With r2SCAN, harmonic, we obtain for orthorhombic GeSc3Se2 (Immm) a highest r2SCAN phonon frequency of 256 cm⁻¹, a lowest phonon frequency at cell-doubling wave vectors from r2SCAN (negative values denote imaginary modes) of 74 cm⁻¹, a r2SCAN ratio of the top to the bottom of the first phonon gap (1 if gapless) of 1, a one-dimensional root-mean-square displacement of germanium at 0 K from r2SCAN of 0.039 Å, a centroid of the Ge-projected phonon DOS calculated with r2SCAN of 180 cm⁻¹ and a ⟨F⟩_Ge (r²SCAN) of 155 N/m. Calculations on orthorhombic Ni3Si5Y2 (Ibam) with r2SCAN, harmonic yield a highest r2SCAN phonon frequency of 415 cm⁻¹, a lowest phonon frequency at cell-doubling wave vectors from r2SCAN (negative values denote imaginary modes) of 75 cm⁻¹, a r2SCAN ratio of the top to the bottom of the first phonon gap (1 if gapless) of 1.03 and a volumetric heat capacity at 298 K in the harmonic approximation (r2SCAN) of 2.448 MJ/(m³·K).